Within r²SCAN, V2IrSi (vanadium iridium silicide) (Immm) is found to have a states at the Fermi level per eV per atom of its element (V 3d) of 0.73, a states at the Fermi level per eV per atom of its element (Ir 5d) of 0.41 and a states at the Fermi level per eV per atom of its element (Si 3p) of 0.088. Within HSE06, RhIr3 intermetallic (Cmmm) is found to have a calculated band gap of 0.00 eV.